optB86b-vdW gives P at the As position (P(As)) in AsCaNi2Si (space group I4mm, tetragonal) (1 in every 5 substituted) an electronic DOS in a window of about ±0.4 eV centered on the Fermi energy of 0.608 states/eV per atom.

r2SCAN+rVV10 predicts that AlSe6Y3 (space group Cmc21, orthorhombic) has an Y 4d electron count per atom (filled states) of 1.7, an Al 3p electron count per atom (filled states) of 1.7, a Se 4p electron count per atom (filled states) of 4.7 and a normalized first moment of the occupied Se 4p projected density of states about the VBM of -2.06 eV.

r2SCAN+rVV10 gives cubic MgO (100) deposited on monoclinic Ag2SiS3 (001) a work of separation of 0.473 J/m^2, a minimum atom–atom distance between film and substrate of 2.39 Å and an interface dipole potential step ΔV of -0.840 eV.

r2SCAN+rVV10 predicts that CsRb3Au6S5 (space group P31m) has a ⟨q_Bader⟩(Cs) of 0.82 e, a ⟨q_Bader⟩(Rb) of 0.83 e, a ⟨q_Bader⟩(Au) of -0.02 e and a ⟨q_Bader⟩(S) of -0.63 e.

GGA-PBEsol predicts that AgCuPt2 (space group P4mm, tetragonal) has an E_f of -0.02 eV atom⁻¹.

r²SCAN predicts that Ca4NiZn3 (space group Pmm2, orthorhombic) has an Im ε_inter at ħω = 3 eV of 4.8 and an Im ε_inter at ħω = 5 eV of 2.9.

r²SCAN predicts that the (332) face of NiRhSc4 (space group I422, tetragonal) has a work function φ of 3.51 eV.

r²SCAN predicts that K4Mo4O16Th (space group I41/a, tetragonal) has an average electron effective mass of 2.80 m₀.

Measurements on Si (Fd-3m) find a thermal conductivity of 148 W/(m K) (fcc, 298 K). Boltzmann equation in r2SCAN gives diamond cubic Si (space group Fd-3m) a relative coherence contribution to the lattice thermal conductivity at 300 K (BTE, r2SCAN) of 0.52 %, a κL anisotropy (max/min) at 300 K from the r²SCAN phonon BTE of 1.00, a worst-direction phonon thermal conductivity kph at 300 K (Boltzmann transport, r2SCAN) of 159.79 W m⁻¹ K⁻¹, an average relative linewidth ⟨Γ/ω⟩ at 300 K from the r2SCAN phonon Boltzmann equation of 0.28 %, a κl,avg (300 K, phonon BTE, r2SCAN) of 159.79 W m⁻¹ K⁻¹ and a mean phonon thermal conductivity κph at 300 K and 20 nm grain size calculated with the r2SCAN functional of 17.5 W m⁻¹ K⁻¹.

GGA-PBEsol predicts that marcasite iron disulphide (space group Pnnm, orthorhombic) ((001)-plane biaxial strain: -0.75%) has an E_strained − E_unstrained of 1.907 meV per atom and an average in-plane stress (tensile positive) of -2.977 GPa.

r²SCAN gives MnP-type MoAs (space group Pnma) (remark: the crystal is unstable) an exothermicity of reaction with solid S of 1.42 eV per S atom.

r2SCAN+U+rVV10 gives BrCl3W (space group P-1, triclinic) an E(VB) − E(VB−1) in the spin channel of the valence-band maximum of 0.11 eV.

PBE0 gives Sr on Hf's site next to Y on Hf's site in HfZrO4 (space group Pc) (an ordered alloy) (remark: the host may rearrange around Sr_Hf(+1)) an association energy for Sr(Hf)^+ + Y(Hf)^- -> (Sr(Hf)–Y(Hf))^0 (> 0 is attractive) of 0.35 eV.

r2SCAN+SOC gives TlZnCl3 (space group C2/m) a theoretical Eg of 4.19 eV.

r²SCAN gives Al4CoRu2 (space group R-3m, rhombohedral) (uniaxially strained by -1% along [11-20]) a volume of 14.1 Å3/atom.

r²SCAN gives AgAsSe2 (space group P4mm, tetragonal) a centre of gravity of the occupied Se 4p states with respect to the Fermi energy of -3.28 eV.